crystal, space group, case, functional, remark, result
AlHo2Si2, Immm, -, r2SCAN meta-GGA, "metallic, and in good metals electrons carry most of the heat", electronic heat conductivity λe at 300 K by the Wiedemann–Franz–Lorenz law 30 W/m·K; K/μ 1.46; longitudinal sound velocity 5.17 km s⁻¹; shear sound velocity 3.10 km s⁻¹; Debye-averaged speed of sound 3.43 km s⁻¹; Debye temperature TD 376 K; minimal lattice thermal conductivity (k_min) 0.86 W/m·K
Al4ZnO7, C2/c, -, r2SCAN meta-GGA, -, "Eg (r2SCAN, no SOC) 4.70 eV"
Pb2Ir3Sc2, R3m, -, r2SCAN meta-GGA, -, electronic density of states near the Fermi level (within about 0.2 eV) 0.318 states/eV per atom
calcium ferrate(VI) (CaFeO4), I41/a, -, r2SCAN meta-GGA, -, mean atomic volume 12.2 A^3/atom
Sn2Zn2As3N(201) slab, C2, -, r2SCAN meta-GGA, -, γ_surf 0.71 J/m2
cooperite (platinum(II) sulfide), -, hole transport, r2SCAN + spin-orbit coupling, "The undoped crystal's own electrons and holes change the coefficient by 10 μV/K or more up to 10¹⁸ per cm³ at 600 K and up to 10¹⁹ at 900 K, and the second set's often at heavier doping and lower temperature too. Those values, of which some even have their sign reversed, hang on the gap, and on giving electrons and holes the same relaxation time. r2SCAN usually makes a gap too narrow. HSE06 gives these bands a gap of 1.48 eV", absolute Seebeck coefficient S(T = 300 K) at doping level N = 1e+18 cm⁻³ 476 μV/K; absolute Seebeck coefficient S(T = 300 K) at doping level N = 1e+19 cm⁻³ 286 μV/K; absolute Seebeck coefficient S(T = 300 K) at doping level N = 1e+20 cm⁻³ 148 μV/K; absolute Seebeck coefficient S(T = 300 K) at doping level N = 1e+21 cm⁻³ 78 μV/K
Ga2ZnBr8, C2/m, -, r2SCAN+rVV10, -, centroid of the occupied Br 4p PDOS (E_VBM = 0) -1.53 eV
nickel oxide (NiO), P3m1, -, AM05, -, magnetic moment 0.91 μB/atom